Simulation summary

RuLaBa2O6 (P-1)
functional: LAK
unit-cell volume: 161.8 Å³
number of atoms in the cell: 10
volume per atom: 16.18 Å³

TiCl4 (P2/c)
functional: MACE-MPA-0+D3(BJ) (machine-learned potential)
unit-cell volume (Z = 2): 261.3 Å³

Y2ZrO5 (Cmcm)
functional: GGA-PBE
unit-cell volume (Z = 4): 507.4 Å³
volume per atom: 15.86 Å³

PdNi2Ti (P4/mmm)
functional: GGA-PBEsol
unit-cell volume: 49.45 Å³
number of atoms in the cell: 4
volume per atom: 12.36 Å³

Sn2AuNi (Pmmn)
functional: r²SCAN
unit-cell volume (Z = 2): 159.8 Å³
volume per atom: 19.98 Å³

GeSiN2S (Cm)
functional: MACE-MPA-0 (machine-learned potential)
unit-cell volume: 299.4 Å³
number of atoms in the cell: 20

PaPtP (I41md)
functional: r²SCAN
unit-cell volume (12 atoms): 229.3 Å³

AlPO4 (P21)
functional: r²SCAN
unit-cell volume: 184.0 Å³
number of atoms in the cell: 12

AlAuNi2 (P4/mmm)
functional: HSE12s
unit-cell volume (Z = 1): 50.63 Å³

PbW4La2SiGe2C2 (I4mm)
functional: mBEEF
unit-cell volume: 413.7 Å³
number of formula units Z: 2
volume per atom: 17.24 Å³

VNb2N3 (P-6m2)
functional: LDA
unit-cell volume: 58.66 Å³
number of formula units Z: 1

AlNb3N2 (P6_3/mmc)
functional: HISS
unit-cell volume (12 atoms): 153.9 Å³

ordered Sn0.75Si0.25 (P3m1)
functional: LDA
unit-cell volume (8 atoms): 238.3 Å³

LiLa5S8 (I-4)
functional: mBEEF
unit-cell volume (28 atoms): 668.3 Å³

Sr2SnWO6 (Cmc21)
functional: r²SCAN
unit-cell volume: 736.0 Å³
number of formula units Z: 4
volume per atom: 18.40 Å³

CdK2GeSe4 (I-42m)
functional: PET-OMat-S (machine-learned potential)
unit-cell volume (Z = 2): 466.1 Å³

Sn3Mo2Sb (Fmm2)
functional: PET-OMat-S (machine-learned potential)
unit-cell volume: 505.0 Å³
number of formula units Z: 4

Li3Sb (Fm-3m)
functional: PBEsol+D3(BJ)
unit-cell volume (Z = 4): 257.0 Å³
volume per atom: 16.06 Å³

Ni2GeS4 (I-42m)
functional: r2SCAN+rVV10
unit-cell volume: 252.6 Å³
number of formula units Z: 2

EuCaMn4P4 (P2/m)
functional: GGA-PBE
unit-cell volume (Z = 1): 170.0 Å³
volume per atom: 17.00 Å³

BaSr3Hg4In4 (Pm)
functional: r²SCAN
unit-cell volume: 356.2 Å³
number of atoms in the cell: 12

NaCuIn2Se4 (Fmm2)
functional: r²SCAN
unit-cell volume (32 atoms): 871.5 Å³

SrLaCrO4 (I4mm)
functional: r2SCAN+U
unit-cell volume: 186.1 Å³
number of formula units Z: 2
volume per atom: 13.29 Å³

ordered Ga0.25Al0.75As0.75P0.25 (R3m)
functional: GFN1-xTB (tight binding)
unit-cell volume (hexagonal axes, 24 atoms): 529.5 Å³